Computed values

Within r2SCAN+rVV10, tetragonal SrTiN2 (001)/orthorhombic InVO4 (011) is found to have a work of separation (WoS) of 0.919 J m-2, a minimum atom–atom distance between film and substrate of 2.44 Å and a dipole potential step across the interface of -3.53 eV.

Fm-3m SrCl2(111) on R-3m GeSb2Te4(0001), fit 2 was studied in r2SCAN+rVV10, where its work of separation (WoS) equals 0.170 J m-2, its minimum atom–atom distance between film and substrate equals 3.56 Å and its dipole potential step across the interface equals 0.103 eV.

Within r2SCAN+rVV10, the Os (0001)–layered boron nitride-type BN (0001) interface (remark: this method failed its lab check) is found to have an interfacial cleavage energy of 0.50 J m-2, an interfacial work of adhesion (bounded above by 2γ of the metal) of 0.50 J m-2 and a wetting angle of 150 °.

cubic AlP (110)/tetragonal Ga2AsP (100) [zincblende (110)] was studied in r2SCAN+rVV10, where its interfacial separation energy per unit area equals 2.18 J m-2, its d_min across the interface equals 2.36 Å and its potential energy step across the interfacial dipole layer equals -0.11 eV.

Within r2SCAN+rVV10, trigonal Ta2N (10-10)/orthorhombic WTe2 (001) is found to have a work of separation (WoS) of 1.41 J m-2, a minimum atom–atom distance between film and substrate of 2.75 Å and a ΔΦ (Ta2N relative to WTe2) of -0.370 eV.

Within r2SCAN+rVV10, cubic NdPt2 (100)/tetragonal Mn2Au (001) is found to have a work of separation (WoS) of 3.36 J m-2, a minimum atom–atom distance between film and substrate of 2.47 Å and a ΔΦ (NdPt2 relative to Mn2Au) of 0.292 eV.

the Ag (001)–polar orthorhombic hafnia-type HfO2 (110) interface was studied in r2SCAN+rVV10 (remark: this method failed a lab check: a work of adhesion's change between two substrates), where its interfacial cleavage energy equals 1.05 J m-2, its interfacial work of adhesion (bounded above by 2γ of the metal) equals 1.05 J m-2 and its wetting angle equals 101 °.

Au(001) on BaO(110) (rock salt structure) was studied in r2SCAN+rVV10 (remark: this method failed a lab check: a work of adhesion's change between two substrates), where its interfacial cleavage energy equals 1.04 J m-2, its interfacial work of adhesion (bounded above by 2γ of the metal) equals 1.04 J m-2 and its wetting angle equals 104 °.

Within r2SCAN+rVV10, cubic NaCl (100)/orthorhombic SiS2 (010) is found to have a work of separation (WoS) of 0.239 J m-2, a minimum atom–atom distance between film and substrate of 2.98 Å and a dipole potential step across the interface of 0.117 eV.

tetragonal NdOCl (001)/rhombohedral RbYS2 (0001) was studied in r2SCAN+rVV10, where its work of separation (WoS) equals 0.15 J m-2, its minimum atom–atom distance between film and substrate equals 3.51 Å and its dipole potential step across the interface equals 0.48 eV.

Within r2SCAN+rVV10, hexagonal TiSe (10-10)/cubic NiAl (110) is found to have a work of separation (WoS) of 1.31 J m-2, a minimum atom–atom distance between film and substrate of 2.35 Å and a ΔΦ (TiSe relative to NiAl) of -1.01 eV.

Within r2SCAN+rVV10, cubic GaSb (110)/cubic CsBr (110) is found to have a work of separation (WoS) of 0.240 J m-2, a minimum atom–atom distance between film and substrate of 3.91 Å and a dipole potential step across the interface of 0.298 eV.